Simulation summary

crystal; symmetry; case; functional; remark; result
NaCd2GaSe4; I-42m; -; PBEsol; doubtful; "ε∞ (isotropic average) 6.615; directionally averaged long-wavelength refractive index 2.572"
Cd2GeAs4; No. 62; (100) surface, terminated by As over Cd2As; r²SCAN; -; E_surf 0.52 J m⁻²
Rb2SrPa2O7; No. 139; -; r²SCAN shifted to the HSE06 gap with spin–orbit coupling; -; "ordinary index no at 589 nm (E ⊥ c) 1.85; refractive index along the c axis at 589 nm 1.90"
ordered Sn0.25Ge0.75; No. 122; In_Sn defect, 1 in every 8 substituted; r²SCAN; -; average DOS within approximately ±0.4 eV of the Fermi level 0.131 states/eV per atom
RbIrS2; R-3m; -; r²SCAN with spin–orbit coupling; -; "VB spin splitting 0.00 meV; VB spin-splitting coefficient α 0.00 eV Å; spin splitting of the conduction band 0.00 meV; k-linear conduction-band spin-splitting coefficient 0.00 eV Å"
chalcopyrite AgGaTe2; -; +3% biaxial (110) strain at constant perpendicular cell length; PBEsol; -; frequency of the lowest Γ-point optical mode (negative values denote imaginary frequencies) 36.48 cm-1
TiSn2O6; No. 136; -; a fit to the RPA's screening (on r²SCAN's bands); -; inverse screening radius 1.42 Å⁻¹
InAsP (P fraction 0.6875)–InAsP (P fraction 0.5) heterointerface, coherently strained to (001)-oriented InP; -; -; HSE06 with spin–orbit coupling; -; "CBM of InAs0.5P0.5 relative to InAs0.3125P0.6875 -0.081 eV; VBM of InAs0.3125P0.6875 relative to InAs0.5P0.5 -0.105 eV; theoretical bandgap of InAs0.3125P0.6875 1.020 eV; theoretical bandgap of InAs0.5P0.5 0.834 eV"
BaCo3(P2O7)2; No. 14; -; r²SCAN+U; -; "maximum phonon frequency 1223 cm-1; highest Γ-point LO phonon wavenumber 1223 cm-1; phonon band centre 478 cm-1; θD (from mean phonon frequency) 917 K; largest phonon band gap 161 cm-1; zero-point energy correction 88.9 meV/atom"
Y2GaSi; No. 38; -; r²SCAN; -; "elastic stiffness constant C11 173 GPa; elastic stiffness constant C12 51.3 GPa; elastic stiffness constant C13 28.9 GPa; elastic stiffness constant C22 142 GPa; elastic stiffness constant C23 45.8 GPa; elastic stiffness constant C33 176 GPa"
amorphous germanium-tellurium (25 at.% Ge and 75 at.% Te); -; -; r²SCAN+rVV10; a learned potential made the glass; density 5.43 g/cm3
Mg6CoO8; No. 225; -; r²SCAN+U; -; "electric field gradient (EFG) Vzz at magnesium nuclei 0.74 ×10²¹ V/m²; Mg quadrupolar asymmetry parameter ηQ 0.39; abs(CQ) for Mg 3.54 MHz; highest NQR transition frequency for Mg 1.03 MHz; electric field gradient (EFG) Vzz at cobalt nuclei 15.6 ×10²¹ V/m²; Co quadrupolar asymmetry parameter ηQ 0.00"
Na2BeSnAs2; No. 156; -; r²SCAN shifted to the HSE06 gap; -; "refractive index in the long-wavelength limit 3.05; electronic dielectric constant 9.29; 589 nm refractive index 3.92; double refraction at long wavelengths 0.434; birefringence (λ = 589 nm) 0.786; photon energy at which the direct absorption coefficient reaches 1 μm⁻¹ 1.66 eV"
ordered Hf0.5Zr2.5Si2; No. 83; -; r²SCAN; -; bulk modulus B0 140 GPa
YPS4; No. 142; (112) surface, terminated by S over half a layer of S and S, from the bulk band edges; HSE06; -; conduction band minimum below the vacuum level 4.01 eV
Li2CuIn2; No. 166; (01-12) surface; r²SCAN; -; workfunction 3.44 eV